Calculated properties

r²SCAN+rVV10 run on MgB4 (space group Pnma) finished: atomisation energy per atom = 5.58 eV atom⁻¹
DFT (r2SCAN) run on tetragonal BaGePtSn2 (space group I4mm) (remark: metallic, and in good metals electrons carry most of the heat) finished: B/G ratio = 1.85, longitudinal speed of sound = 3.81 km/s, transverse elastic wave velocity v_t = 2.14 km/s, average acoustic velocity = 2.38 km/s, T_Debye = 242 K, κ_ph,min = 0.52 W/m-K
DD-r²SCANH run on tetragonal B3N2P (space group I-4m2), ε_biax = +0.75% in the (110) plane finished: calculated smallest direct gap = 2.791 eV
DFT (PBEsol) run on tetragonal MgRuY2 (space group P4/mmm) finished: compression modulus = 57 GPa
HSE06 + SOC run on antifluorite Rb2S, electron carriers finished: S (600 K, doping 1e+18 cm⁻³) = -450 uV/K, S (600 K, doping 1e+19 cm⁻³) = -257 uV/K, S (600 K, doping 1e+20 cm⁻³) = -95 uV/K
r²SCAN+rVV10 shifted to the HSE06 gap run on KLiTcCl6 (space group P-31c) finished: refractive index for 589 nm light polarised normal to the c axis = 1.90, c-axis refractive index at 589 nm = 1.88
r²SCAN+rVV10 run on amorphous Si27Al21Te52 oxide (remark: a learned potential made the glass) finished: mass density = 4.20 g/cm^3
r²SCAN+rVV10 run on tetragonal Sb2SnZn (space group I-42d), (213) face (remark: may be polar) finished: γ_surf = 0.71 J m⁻²
r²SCAN+rVV10 run on SrHf4S8 (space group C2/m) finished: formation enthalpy = -1.91 eV atom⁻¹
DFT (r2SCAN) run on trigonal Ba3O9PuTl2 (space group P-3m1) finished: m_e* = 0.69 mₑ
B3LYP run on antifluorite Na2Te finished: calculated energy gap = 3.23 eV
the study of doping limits (r²SCAN, against HSE06's band edges) run on Ba3Ga2N4 (space group Pnna) finished: p-type Fermi-level pinning energy above the valence-band maximum = 0.97 eV
DFT (r2SCAN) run on NpB12 (space group Fm-3m) finished: small-sphere absorption in water over the 400–700 nm range = 12 μm²/μm³, small-sphere absorption in water over the 700–1350 nm range = 6.5 μm²/μm³
SevenNet-0 (machine-learned potential) run on HfFeGe (space group I4/mmm) finished: Hill-averaged shear modulus G_H = 44.10 GPa, VRH-averaged elastic modulus E = 121.0 GPa, elastic modulus C11 = 189.2 GPa, elastic modulus C12 = 156.1 GPa, elastic modulus C13 = 124.8 GPa, elastic modulus C33 = 230.2 GPa
DFT (r2SCAN) run on monoclinic Ni3PdPt (space group C2/m) finished: calculated energy gap = 0.00 eV
DFT (PBEsol) run on cubic Cu4ScSn (space group F-43m), substitutional Li on the Cu site, substituted fraction x = 1/16 finished: substitution energy E_sub = -0.07 eV
DFT (PBEsol) run on tetragonal AgAu2BaCa (space group I-4m2) finished: ρλ along the c-axis = 13.84 10⁻¹⁶ Ω m²
DFT (r2SCAN) run on Tl3ScCr2Se6 (space group C2/m) finished: site-resolved magnetic moment (Cr) = 2.98 μB
DFT (r2SCAN) run on monoclinic LuO4Y (space group Cm) finished: axial strain ε_a (%) at a volume strain of 1% = 0.32, relative change in lattice constant b (%) for a volume expansion of 1% = 0.27, percent expansion of the c axis for 1% volume expansion = 0.40
r²SCAN+rVV10 run on C6H14Ge3N2O6 (space group P21212) finished: ΔE_hull = 62 meV/atom, cohesive energy E_c = 4.47 eV atom⁻¹, ρ = 2.49 g/cm^3
DFT (r2SCAN) run on Na6BeO4 (space group P63mc) finished: O 2p orbital occupancy per atom = 5.3, oxygen 2p band centre (filled states only, valence band top at zero) = -1.00 eV
r²SCAN with HSE06 band edges run on orthorhombic B2CsNbO6 (space group Pmn2_1), substitutional F on the O site, Wyck. 2a, frac. coords. 0 0.94 0.39 (remark: further charges may be stable; Its formation energy is below zero at every Fermi level, so either the crystal takes up this defect in bulk, or a competing phase that would limit it isn't listed) finished: 0–0 transition energy for hole capture starting from charge state 0 = 3.70 eV, E_rel (h⁺ capture at q = 0) = 0.65 eV, mean energy of the phonons coupled to hole capture by a centre of charge 0 = 124 meV, classical barrier height E_b for nonradiative h⁺ capture at q = 0 = 3.60 eV, free-to-bound emission peak (radiative hole capture, initial q = 0) = 3.05 eV, photoluminescence linewidth at room temperature for recombination of a valence-band hole with the defect in charge state 0 = 0.67 eV
MVS run on rhombohedral HgMg2S2Se (space group R3m) finished: direction-averaged hole mass m_h (harmonic mean) = 0.478 mₑ
DFT (r2SCAN) run on orthorhombic NiPd3Y4 (space group Pmm2) finished: reflectance (λ = 450 nm) = 48 %, reflectance (λ = 550 nm) = 51 %, reflectance (λ = 633 nm) = 53 %, reflectance (λ = 650 nm) = 53 %
r²SCAN+rVV10 shifted to the HSE06 gap run on rhombohedral Br6InRb2Sc (space group R-3) finished: direct absorption edge (α = 1 μm⁻¹) = 3.18 eV, calculated excess of the optical onset over the energy gap = 0.02 eV, direct absorption edge (α = 10 μm⁻¹) = 3.37 eV, direct contribution to the absorption coefficient at 589 nm = 0.00 per μm, theoretical maximum power conversion efficiency of a 0.5 μm thick solar cell from direct absorption = 2.8 %
DFT (r2SCAN) run on TaMnGe (space group P-62m) (remark: the magnetic order is undecided) finished: maximum magnetic moment on an individual atom = 3.02 μB, magnetisation μ_0M = 0.21 T, magnitude of the spin polarisation P at the Fermi energy = 23 %, min(E_non-FM) − E_FM = -71 meV per magnetic atom
r²SCAN+rVV10 run on triclinic C8H20N2O4 (space group P-1) finished: shear modulus of elasticity = 5.6 GPa, E-modulus = 14.8 GPa, Poisson's ratio ν = 0.33, ρ = 1.28 g/cm^3, inverse volume compressibility = 13.6 GPa, universal elastic anisotropy index = 1.4
r²SCAN+rVV10 run on monoclinic AgAuSe2Te2 (space group P2/c) finished: Ag 4d orbital occupancy per atom = 9.8, centroid of the occupied Ag 4d PDOS (E_F = 0) = -4.22 eV, Au 5d orbital occupancy per atom = 9.5, centroid of the occupied Au 5d PDOS (E_F = 0) = -5.14 eV, Te 5s orbital occupancy per atom = 1.9, centroid of the occupied Te 5s PDOS (E_F = 0) = -11.54 eV
DFT (r2SCAN) run on MgAl2TeO6 (space group C2/c) finished: average volume per atom = 11.5 Å³/atom
DFT-LDA run on tetragonal CuMoNb2 (space group P4/mmm) finished: average volume per atom = 15.1 Å³/atom
hybrid DFT (HSE06) run on monoclinic BiCrF5 (space group C2/c) finished: maximum magnitude of the atomic-sphere moment μ(Cr) = 3.11 μB
DFT (r2SCAN) run on tetragonal AlAu2Ta (space group P4mm) finished: EFG tensor eigenvalue V_zz for Ta = 12.9 ×10²¹ V/m², asymmetry parameter of the electric field gradient at Ta = 0.00, abs(C_Q) for Ta = 991 MHz, highest zero-field quadrupole resonance frequency of the Ta nuclei = 212 MHz, EFG tensor eigenvalue V_zz for Al = -0.74 ×10²¹ V/m², asymmetry parameter of the electric field gradient at Al = 0.00